First-principles data

Q: What does rev-vdW-DF2 give for HfSb (Cmcm)?
A: The ρ is 10.96 g/cc, the energy relative to competing phases is -95 meV/atom and the Fermi-level density of states is 0.59 per eV per atom.

Task: estimate the DFT-r2SCAN result for AuFe4Zr5 (P4/mmm).
Answer: Fe spin moment magnitude (with SOC) 1.98 μ_B

Task: estimate the DFT-r2SCAN result for Rh2Zn3 (P4/m).
Answer: mean atoms-in-molecules (AIM) charge on Rh -0.55 e and mean atoms-in-molecules (AIM) charge on Zn 0.37 e

Q: What does DFT-r2SCAN give for La4OSn2 (P21/m)?
A: The average volume of lanthanum atoms by Bader partitioning is 26.8 Å³, the average volume of tin atoms by Bader partitioning is 46.5 Å³ and the average volume of oxygen atoms by Bader partitioning is 13.8 Å³.

Task: estimate the DFT-PBEsol result for O5Sb2 (C2/c).
Answer: formation energy -1.30 eV atom⁻¹
Experiment gives it a formation enthalpy of -971.9 kJ/mol, or -1.439 eV/atom (298 K).

Task: estimate the r²SCAN+rVV10 result for Ba2Au5Sb3 (Ibam).
Answer: N(EF) with SOC 0.33 per eV per atom

Task: estimate the DFT-r2SCAN result for GaLa2Ni (P21/m).
Answer: ratio of absorption cross-section to particle volume for a small sphere suspended in water at wavelengths of 400 to 700 nm 18 μm²/μm³ and ratio of absorption cross-section to particle volume for a small sphere suspended in water at wavelengths of 700 to 1350 nm 5.0 μm²/μm³

Task: estimate the HSE12s result for Al3VZr2 (R-3m) (+2.4% axial strain along [0001] at fixed cross-section).
Answer: electronic density of states near the Fermi level (within about 0.2 eV) 0.424 states/eV per atom, spin polarisation of the electronic states near the Fermi level 23.65 %, maximum atom-resolved spin moment 2.334 μ_B, ΔE vs. the undeformed cell 7.343 meV/atom and uniaxial stress (tension positive) 5.212 GPa

Task: estimate the r²SCAN + SOC result for electrons as charge carriers in scheelite-type O4RbRe.
Answer: absolute Seebeck coefficient S(T = 900 K) at doping level N = 1e+18 cm⁻³ -810 uV/K, absolute Seebeck coefficient S(T = 900 K) at doping level N = 1e+19 cm⁻³ -612 uV/K, absolute Seebeck coefficient S(T = 900 K) at doping level N = 1e+20 cm⁻³ -414 uV/K and absolute Seebeck coefficient S(T = 900 K) at doping level N = 1e+21 cm⁻³ -222 uV/K

Q: What does DFT-r2SCAN give for AsCaCo2Ge (I4mm)?
A: The bulk modulus B0 is 91 GPa.

Task: estimate the r²SCAN+rVV10 result for Cs2NaP2Sc (Ibam).
Answer: √⟨u_a²⟩ of Cs at 298 K 0.154 Å, rms displacement u_rms of Cs along [010] at T = 298 K 0.138 Å, rms thermal displacement of Cs atoms parallel to c at 298 K 0.154 Å, √⟨u_a²⟩ of Na at 298 K 0.121 Å, rms displacement u_rms of Na along [010] at T = 298 K 0.150 Å and rms thermal displacement of Na atoms parallel to c at 298 K 0.135 Å

Task: estimate the DFT-r2SCAN result for the (111) surface of Cu2MnIn (Fm-3m) (ending in Cu over In).
Answer: electron work function 4.08 eV

Q: What does DFT-r2SCAN give for AgCsF6K (C2)?
A: The principal EFG component Vzz at the Cs site is -3.39 ×10²¹ V/m², the EFG asymmetry parameter η at the Cs site is 0.73, the Cs quadrupolar coupling magnitude is 0.281 MHz, the highest Cs NQR frequency is 0.057 MHz, the principal EFG component Vzz at the K site is 2.73 ×10²¹ V/m² and the EFG asymmetry parameter η at the K site is 0.18.

Q: What does optPBE-vdW give for HfPd2In (P4/mmm) (under +1.6% of biaxial strain in the (001) plane (on the ordered crystal's own axes))?
A: The electronic density of states near the Fermi level (within about 0.4 eV) is 0.546 states/eV per atom.

Task: estimate the DFT-r2SCAN result for CdNa4Tl3 (P-4m2).
Answer: N(EF) with SOC 0.26 per eV per atom

Task: estimate the DFT-r2SCAN result for the (113) surface of Ce2IrIn8 (P4/mmm) (ending in 2 In over CeIn).
Answer: displacement of surface indium atoms away from the middle of the slab 0.06 Å